First-principles data

Formula  Symmetry  System  Functional  Remark  Result
Fe2TaGe  Fm-3m  -  r²SCAN + spin-orbit coupling  -  magnetocrystalline anisotropy constant -1.52 MJ/m³; magnetic anisotropy energy (MAE) -0.25 meV per magnetic atom
BaMg3Sn2  C2/m  -  DFT-r2SCAN  -  elastic tensor component C46 5.0 GPa
Ca2LaRh9  R-3m  -  DFT-r2SCAN  -  V/N 17.5 Å3/atom
MnPt4Fe5  P4/m  -  v2-sregTM  -  density of states within about 0.2 eV of the Fermi energy 0.612 states/eV per atom; DOS spin polarization near EF -34.77 %; largest local magnetic moment (spin contribution) 3.440 μB
YScO4  Cm  +1% biaxial strain parallel to (001)  HSE06+BSE  -  binding energy of the first direct exciton 1.059 eV; excitation energy of the lowest-lying bright excitonic state 4.362 eV; index of refraction at 589 nm (excitons included) 2.119
BaNiN  Pnma  -  DFT-r2SCAN  -  shear modulus G 27 GPa; Young's modulus (Y) 70 GPa
SrBiAs  Cmcm  -  DFT-HSE06  doubtful: it includes the strain energy of another functional's geometry  E_f -0.74 eV per atom
BaFeCr2O8  C2/m  -  DFT-HSE06  -  calculated minimum direct band gap 1.14 eV
In2Al2P3As  R3m  -1% [0001] uniaxial strain  DFT-r2SCAN  -  wavenumber of the lowest-lying optical phonon at the Brillouin zone centre (negative if imaginary) 44.18 cm⁻¹; average electronic part of the relative permittivity 8.676; zero-frequency electronic refractive index (directional average) 2.945
Ag7CuAl8O16  P-6m2  -  DFT-HSE06  -  calculated energy gap 2.76 eV
HfPtNi2Al4  R3m  same cell size and shape as TiPtNi2Al4  DFT-HSE06  -  density of states within about 0.2 eV of the Fermi energy 0.371 states/eV per atom
Nb2Co3Rh3  Pmmm  -  DFT-r2SCAN  -  d(log moment)/d(log volume) 1.64; bulk modulus B 214 GPa
TiSnO4  Cmm2  -  G0W0 from r²SCAN  -  electron Fermi-surface complexity factor from one-shot GW 0.9; minimum eigenvalue of the G0W0 electron effective mass tensor 0.69 m_0; G0W0 electron effective mass along the heaviest direction 0.87 m_0; assured Nv*K* for electrons from one-shot GW 0.9; assured DOS mass md* for electrons from G₀W₀ 0.71 m_0
NaH  Fm-3m  -  DFT (LDA)  -  G_Hill 22.85 GPa; polycrystalline Young's modulus (Hill) 53.69 GPa; single-crystal elastic constant C11 55.51 GPa; single-crystal elastic constant C12 13.56 GPa; single-crystal elastic constant C44 24.19 GPa; Poisson's ratio (Hill) 0.175
Na3Cr2NpSe6  C2/m  -  DFT-r2SCAN  -  me* at 2° from [101] 1.0 m_0; electron effective mass along [010] 1.9 m_0; me* at 3° from [10−1] 3.3 m_0
Hf3SSe5  P3m1  -  rVV10  -  single-crystal elastic constant C13 11.32 GPa; single-crystal elastic constant C33 43.18 GPa; single-crystal elastic constant C44 10.91 GPa; Poisson's ratio (Hill) 0.235
cubic aluminum(100) deposited on monoclinic Nb2Se(001), lattice match 2  -  -  r²SCAN+rVV10  -  W_sep 1.40 J m⁻²; shortest interatomic distance across the interface 2.75 Å; ΔΦ (film relative to the substrate) 0.736 eV
RuSbP  Pmn21  -  HSE06 + spin-orbit coupling  -  thermopower of the undoped material at 300 K assuming DOS-proportional scattering -266 μV/K; thermopower of the undoped material at 600 K assuming DOS-proportional scattering -91 μV/K; thermopower of the undoped material at 900 K assuming DOS-proportional scattering -76 μV/K
CdAs4  P21/c  -  r²SCAN+rVV10  -  E_f -0.07 eV per atom
RuxTi1−xO2 (x = 0.25)  P42/mnm  random mixed crystal  DFT-r2SCAN  -  mixing enthalpy ΔH_mix 24.2 meV atom⁻¹; alloy interaction parameter 0.388 eV per shared site; theoretical density 4.92 g/cm^3; excess volume over the linear Vegard interpolation between end members 0.6 %
LiScS2  R-3m  free carriers (electrons)  HSE06 + spin-orbit coupling  -  thermopower at 300 K for a doping level of 1e+18 cm⁻³ -540 μV/K; thermopower at 300 K for a doping level of 1e+19 cm⁻³ -344 μV/K; thermopower at 300 K for a doping level of 1e+20 cm⁻³ -160 μV/K; thermopower at 300 K for a doping level of 1e+21 cm⁻³ -45 μV/K
ZrAuCuAl  F-43m  -  EAM (force field)  without LO-TO splitting  highest optical phonon frequency at Γ 203 cm⁻¹
Pt2AuS4  P2/m  -  DFT-r2SCAN  -  calculated lowest direct bandgap including spin-orbit interaction 0.77 eV
Mn3Hg3S4Te2  P3m1  -  DFT-PBEsol  -  magnetic moment 1.24 μB/atom